According to r²SCAN+rVV10, RuInAs2 (Pmn2_1) has an energy of formation of -0.33 eV/atom.
At the r²SCAN+rVV10 level, FrBaTaS4 (P2_1/m) shows an energy of formation of -1.72 eV/atom.
At the DFT-r2SCAN level, tetragonal MnFeAs (P4/nmm) shows an energy of formation of -0.29 eV/atom.
At the DFT-r2SCAN level, Ga2AlB3 (Immm) shows an energy of formation of 0.20 eV/atom.
According to DFT-PBEsol, Sc4GeAs2Se (P2/m) has an energy of formation of -1.36 eV/atom.
According to DFT-r2SCAN, La3Pd4Cu2 (C2/m) has an energy of formation of -0.65 eV/atom.
At the DFT-HSE06 level, YGaAl2 (P4/mmm) shows an energy of formation of -0.50 eV/atom.
According to revPBE+D3, CsCdInTe3 (C2/c) (remark: it relaxed far from the starting structure) has an energy of formation of -0.54 eV/atom.
According to PET-OMAD-S (machine-learned potential), LaY2In6 (P6/mmm) has an energy of formation of -0.47 eV/atom.
At the r²SCAN+U+rVV10 level, C4H8MnN2O6 (C2/c) shows an energy of formation of -0.86 eV/atom.
At the DFT-r2SCAN level, Ti4Pt4Pb3Si (Amm2) shows an energy of formation of -0.73 eV/atom.
According to optB88-vdW, BaSn2I6 (R-3m) has an energy of formation of -1.38 eV/atom.
At the PET-OMAD-S (machine-learned potential) level, theta-Al2Cu shows an energy of formation of -0.17 eV/atom. Experimentally, it has a formation enthalpy of -40.2 kJ/mol (θ).
According to DFT-r2SCAN, IrRhNi4Al6 (I4mm) has an energy of formation of -0.79 eV/atom.
According to r²SCAN+U+rVV10, CsYCoBr6 (C2) has an energy of formation of -1.61 eV/atom.
According to DFT-r2SCAN, HgAuCu4Sb2S8 (Amm2) has an energy of formation of -0.20 eV/atom.
According to DFT-r2SCAN, TiNbGe2Sb2 (P4mm) has an energy of formation of -0.41 eV/atom.
At the r²SCAN+rVV10 level, Sn2WO7 (P1) shows an energy of formation of -2.08 eV/atom.
According to DFT-HSE06, Rb2YScS4 (P-3m1) has an energy of formation of -1.99 eV/atom.
According to DFT-r2SCAN, Ba2Ag2ZnO2Se2 (I4/mmm) has an energy of formation of -1.59 eV/atom.
At the DFT-r2SCAN level, GaSc4InN6 (P3m1) shows an energy of formation of -1.46 eV/atom.
At the DFT-r2SCAN level, CaPd3P (Aea2) shows an energy of formation of -0.85 eV/atom.
At the DFT-PBEsol level, Fr2GeCl4 (I4/mmm) shows an energy of formation of -1.52 eV/atom.
According to r²SCAN+SOC, Ta5C3Sb2 (R-3m) (remark: doubtful: it includes the strain energy of another functional's geometry) has an energy of formation of -0.40 eV/atom.
According to DFT-r2SCAN, Hf4Fe7Si6 (Im-3m) has an energy of formation of -0.49 eV/atom.
At the LAK level, orthorhombic GeS shows an energy of formation of -0.25 eV/atom. In the lab, it shows a formation enthalpy of -69 kJ/mol (orthorhombic).
At the DFT-r2SCAN level, Li2MnScSe4 (P2/m) shows an energy of formation of -1.41 eV/atom.
According to r²SCAN+U+rVV10, In4CrCl7 (C2/m) has an energy of formation of -1.08 eV/atom.
At the optB86b-vdW level, Nb3Mo2WRu3Ni3 (P-1) (remark: doubtful: it includes the strain energy of another functional's geometry) shows an energy of formation of -0.08 eV/atom.
According to DFT (LDA), Ba3Mg5Ge4 (P-43m) has an energy of formation of -0.29 eV/atom.
According to DFT-HSE06, PbGeSi4 (P3m1) has an energy of formation of 0.23 eV/atom.
At the BLYP level, beta-Bi2Mo2O9 shows an energy of formation of -1.85 eV/atom.